formula, symmetry, system, theory, remark, result, expt.
WZr6GdO16, No. 119, -, DFT-r2SCAN, the magnetic order is undecided, largest atomic moment 6.88 μB; magnetisation 0.34 T; lead of parallel spins over the best other order -2 meV per magnetic atom, -
CaAl2O(BO3)2, R-3c, -, DFT-r2SCAN, -, shear modulus 39.7 GPa; Young's modulus 106 GPa; Poisson ratio 0.34; density 2.41 g/cm³; hydrostatic bulk modulus 109 GPa; universal anisotropy index 2.3, -
NbKCs2Po4, No. 121, -, r²SCAN shifted to the HSE06 gap + spin-orbit coupling, -, refractive index at long wavelengths 2.60; electronic permittivity 6.76; refractive index at 589 nm 2.70; birefringence at long wavelengths 0.041; birefringence at 589 nm 0.257; onset of direct absorption at 1 per μm 1.12 eV, -
Cr3Si on SiGe(001), -, -, DFT-r2SCAN, -, interface energy 2.16 J/m², -
InNi2P, No. 59, -, "phonons alone in PBEsol, at 300 K", -, mean free path of electrons at 300 K 6.3 nm, -
SbF3, Ama2, -, "BEEF-vdW, with its ensemble's spread", -, formation energy -2.45 eV per atom, "formation enthalpy -915.5 kJ/mol (orthorhombic, 298 K)"
ZrHfC, No. 156, -, DFT-r2SCAN, -, resistivity times mean free path along worst axis 30.1 ×10⁻¹⁶ Ω m², -
V2YLaO8, No. 119, -, DFT-r2SCAN, -, electron effective mass 1.30 electron masses, -
ScTl2CsI6, No. 146, -, r²SCAN+rVV10, -, volume 46.4 Å³ per atom, -
Sn4AsSeS2, No. 10, -, r²SCAN+rVV10, -, permittivity at 633 nm (ε1) 16; permittivity at 633 nm (ε2) 43, -
"R-3c LaAlO3(11-20) on P-4m2 CdZnTe2(100) [zincblende (110)], fit 2", -, -, r²SCAN+rVV10, -, work of separation 0.718 J/m²; shortest distance across 1.95 Å; interface dipole -0.908 eV, -
Nb2Mo3, P4/mmm, -, DFT-r2SCAN, -, reflectance (450 nm) 57 %; reflectance (550 nm) 57 %; reflectance (633 nm) 60 %; reflectance (650 nm) 61 %, -
MnLi3O4, No. 31, -, r²SCAN+U and HSE06, signs depend on the cell's orientation, piezoelectric stress coefficient (e15) 0.21 C/m²; piezoelectric stress coefficient (e24) 0.20 C/m²; piezoelectric stress coefficient (e31) 0.40 C/m²; piezoelectric stress coefficient (e32) 0.36 C/m²; piezoelectric stress coefficient (e33) -0.80 C/m², -
Al2Sr3N4, No. 15, -, DFT-r2SCAN, -, electron effective mass 1.20 electron masses, -
LiTa3O8, C2/c, -, DFT-r2SCAN, -, "rms displacement along one axis (Li, 0 K) 9.8 pm; rms displacement along one axis (Li, 300 K) 14.2 pm; rms displacement along one axis (O, 0 K) 5.4 pm; rms displacement along one axis (O, 300 K) 7.9 pm; rms displacement along one axis (Ta, 0 K) 2.8 pm; rms displacement along one axis (Ta, 300 K) 6.3 pm", -
CoBiSeO6, No. 163, absolute temperature 300 K, r²SCAN+U, -, lattice thermal conductivity (a) 8.7 W/(m K); lattice thermal conductivity (b) 8.7 W/(m K); lattice thermal conductivity (c) 5.8 W/(m K), -